Within LDA, NPtScTi2 (I4/mcm, No. 140) is found to have a calculated band gap Eg of 0.0 eV. Within r2SCAN, MgPd4Zn2Zr (P4/mmm, No. 123) is found to have a color coordinate L* of 71, an a* value of 4, a CIELAB yellow-blue coordinate b* of -3 and a metric chroma C*ab of 5. Within r2SCAN, CuGa3Mg3 (C2/m, No. 12) is found to have a ρλ along the worst axis of 18.0 ×10⁻¹⁶ Ω m². Cl4CsCuHg (P2_1/m, No. 11) was studied in r2SCAN+rVV10, where its calculated lowest direct bandgap including spin-orbit interaction equals 1.30 eV. Within r2SCAN+rVV10, SnGeO3 (R-3) is found to have a phonon mean-free-path at a normalised accumulated thermal conductivity of 0.5 at 300 K (Peierls–Boltzmann equation, r²SCAN) of 205.2 nm, a r2SCAN-BTE orientationally averaged lattice thermal conductivity at 300 K in the isotopically pure limit of 21.58 W/mK and a four-phonon (4ph) share of scattering among the phonons responsible for heat transport at 300 K from the Peierls–Boltzmann equation in r2SCAN of 2.6 %. Within HSE06, Ca2O6WY (C2/m, No. 12) is found to have a calculated smallest valence-to-conduction band separation at the same k-point of 1.56 eV. Within r2SCAN, SrZn6 (Pnma, No. 62) is found to have a distance between nearest zinc atoms of 2.51 Å and a nearest-neighbour bond length d(Sr–Zn) of 3.06 Å. Within r2SCAN, Ca2Cu2S5U (C2/m, No. 12) is found to have a saturation magnetisation μ_0M_s of 0.11 T. AgCo3Cu2In2 (R3m, No. 160) was studied in PBEsol, where its enthalpy of formation equals 0.2 eV atom⁻¹. Within r2SCAN, NiAs-type AlP (P63/mmc) (-1.5% biaxial strain in the (11-20) plane) is found to have a near-Fermi-level density of states (DOS, window half-width ≈ 0.2 eV) of 0.107 states/eV per atom, an energy relative to the unstrained structure of 5.384 meV/atom and an avg. in-plane stress (+ = tension) of -3.621 GPa. Within HSE06, Mo on Hf's site in amorphous Hf2Si2O5N2 (remark: this method missed its lab check in oxides; a learned potential made the glass; often inside a band) is found to have a σ[ε_vert(+1→+2) − E_VBM] over sites of 0.31 eV. C15 YPt2(100) deposited on orthorhombic SiSe2(010) was studied in r2SCAN+rVV10 (remark: this method failed a lab check: work of separation), where its W_sep equals 1.22 J m-2. Ru4Rh2NiAl7 (C2/m) (at 6 GPa) was studied in HSE06, where its calculated band gap Eg equals 0.0 eV. Lithium replacing zinc (Li_Zn) in ilmenite-type GeO3Zn was studied in r2SCAN with HSE06 band edges, where its no. of unpaired electrons for defect charge +1 equals 0.00, its no. of unpaired electrons for defect charge 0 equals 1 and its no. of unpaired electrons for defect charge -1 equals 0.00. Phosphorus replacing selenium (P_Se) (site 2 of 2) in CrS4Se2V2 (P3m1, No. 156) (1 of 8 replaced) was studied in rev-vdW-DF2 (remark: doubtful: the moment doesn't fit the electron count, so bands are partly filled on this k-mesh), where its total magnetic moment per cell equals 7.25 Bohr magnetons and its largest single-site spin moment (m_max) equals 0.762 Bohr magnetons. GaLiNbRh (F-43m, No. 216) was studied in PBE0, where its calculated band gap Eg equals 1.6 eV.